| Compound | Symmetry | Method | Result |
|---|---|---|---|
| Cu1 La1 Sn3 | Cmmm | r²SCAN | ε″ (interband, 0.5 eV) 93; ε″ (interband, 0.75 eV) 46; ε″ (interband, 1 eV) 33; ε″ (interband, 1.25 eV) 28; ε″ (interband, 1.5 eV) 25; ε″ (interband, 2 eV) 20 |
| Mn12 Nd1 | I-4m2 | r²SCAN | ε″ (interband, 3 eV) 14; ε″ (interband, 5 eV) 8.2 |
| Ga2 La6 N1 O1 | Fm-3m | r2SCAN+rVV10 | ε″ (interband, 3 eV) 6.5; ε″ (interband, 5 eV) 7.9 |
| Li2MgPd4Al | R-3m | r²SCAN | ε″ (interband, 0.5 eV) 86; ε″ (interband, 0.75 eV) 49; ε″ (interband, 1 eV) 30; ε″ (interband, 1.25 eV) 20; ε″ (interband, 1.5 eV) 14; ε″ (interband, 2 eV) 13 |
| Ti2RhPd | P4/mmm | r²SCAN | ε″ (interband, 3 eV) 16; ε″ (interband, 5 eV) 11 |
| O1 Zr3 | R-3c | r²SCAN | ε″ (interband, 0.5 eV) 39; ε″ (interband, 0.75 eV) 41; ε″ (interband, 1 eV) 37; ε″ (interband, 1.25 eV) 31; ε″ (interband, 1.5 eV) 26; ε″ (interband, 2 eV) 22 |
| Ca1 Ga2 La1 | Fm-3m | r²SCAN | ε″ (interband, 0.5 eV) 9.8; ε″ (interband, 0.75 eV) 19; ε″ (interband, 1 eV) 16; ε″ (interband, 1.25 eV) 16; ε″ (interband, 1.5 eV) 26; ε″ (interband, 2 eV) 31 |
| In1 Ir2 Si1 | P2/m | r²SCAN | ε″ (interband, 0.5 eV) 13; ε″ (interband, 0.75 eV) 11; ε″ (interband, 1 eV) 13; ε″ (interband, 1.25 eV) 14; ε″ (interband, 1.5 eV) 13; ε″ (interband, 2 eV) 14 |
| Fe1 Rh2 Si1 | P4/mmm | r²SCAN | ε″ (interband, 3 eV) 18; ε″ (interband, 5 eV) 6.2 |
| Ge1 Rh1 Sr2 | R3m | r2SCAN+rVV10 | ε″ (interband, 0.5 eV) 46; ε″ (interband, 0.75 eV) 18; ε″ (interband, 1 eV) 11; ε″ (interband, 1.25 eV) 12; ε″ (interband, 1.5 eV) 9.1; ε″ (interband, 2 eV) 5.6 |
| Ti6WAl5 | Cmmm | r²SCAN | ε″ (interband, 3 eV) 16; ε″ (interband, 5 eV) 8.2 |
| Ag1 Al3 Ca3 Ge2 | P-62m | r²SCAN | ε″ (interband, 3 eV) 18; ε″ (interband, 5 eV) 5.6 |
| Ag2 Al2 Ba1 | I4/mmm | r²SCAN | ε″ (interband, 0.5 eV) 23; ε″ (interband, 0.75 eV) 25; ε″ (interband, 1 eV) 30; ε″ (interband, 1.25 eV) 27; ε″ (interband, 1.5 eV) 30; ε″ (interband, 2 eV) 17 |
| Al2 Pd2 Pt3 | C2/m | r²SCAN | ε″ (interband, 3 eV) 11; ε″ (interband, 5 eV) 5.8 |
| Ag2 Al4 Mg3 | C2/m | r²SCAN | ε″ (interband, 3 eV) 11; ε″ (interband, 5 eV) 2.0 |
| Ca3Hg2 | P4/mbm | r²SCAN | ε″ (interband, 0.5 eV) 72; ε″ (interband, 0.75 eV) 38; ε″ (interband, 1 eV) 26; ε″ (interband, 1.25 eV) 22; ε″ (interband, 1.5 eV) 18; ε″ (interband, 2 eV) 7.6 |
| Sc2IrPt | Fm-3m | r²SCAN | ε″ (interband, 0.5 eV) 94; ε″ (interband, 0.75 eV) 38; ε″ (interband, 1 eV) 18; ε″ (interband, 1.25 eV) 13; ε″ (interband, 1.5 eV) 9.5; ε″ (interband, 2 eV) 6.4 |
| Ga1 Nb1 Ti1 | P63/mmc | r²SCAN | ε″ (interband, 3 eV) 16; ε″ (interband, 5 eV) 10 |
| Y3RuIn3Ge2 | P-62m | r²SCAN | ε″ (interband, 0.5 eV) 8.6; ε″ (interband, 0.75 eV) 14; ε″ (interband, 1 eV) 19; ε″ (interband, 1.25 eV) 19; ε″ (interband, 1.5 eV) 20; ε″ (interband, 2 eV) 17 |
| C3 Sn1 Ti4 | P63/mmc | r²SCAN | ε″ (interband, 3 eV) 17; ε″ (interband, 5 eV) 10 |
| Ca1 P1 Rh1 Sr1 | Amm2 | r²SCAN | ε″ (interband, 3 eV) 8.9; ε″ (interband, 5 eV) 5.0 |
| Zr5Si2Bi2 | Cmce | r²SCAN | ε″ (interband, 3 eV) 14; ε″ (interband, 5 eV) 12 |
| LiCaPb | P-6m2 | r²SCAN | ε″ (interband, 0.5 eV) 20; ε″ (interband, 0.75 eV) 8.2; ε″ (interband, 1 eV) 6.6; ε″ (interband, 1.25 eV) 12; ε″ (interband, 1.5 eV) 25; ε″ (interband, 2 eV) 13 |